First-principles data

[r2SCAN+rVV10] Se₄SnZn₂ (P4̄2m, no. 111): energy separation ΔE to the next valence band = 0.10 eV
[r²SCAN] As₂₆Ga₂₇N (F4̄3m, no. 216): energy separation ΔE to the next valence band = 0.00 eV
[r2SCAN+rVV10] C33H24N4 (P1): energy separation ΔE to the next valence band = 0.14 eV
[r²SCAN] wurtzite-derived Mg₂N₃P: energy separation ΔE to the next valence band = 0.00 eV